1. InPtRhZr (I-4m2, no. 119): r2SCAN (remark: metallic, and in good metals electrons carry most of the heat) Pugh's ratio B/G 2.78, vl 4.72 km s⁻¹, S-wave velocity VS 2.32 km s⁻¹, average elastic wave velocity vm 2.61 km s⁻¹, TD 301 K, minimum lattice thermal conductivity 0.78 W m⁻¹ K⁻¹